Computed values

Formula & Symmetry & Functional & Theoretical band gap [eV] \\
\hline
Mg$_2$In$_2$Se$_4$S & No. 164 & DD-r2SCANH with spin-orbit coupling & 2.04 \\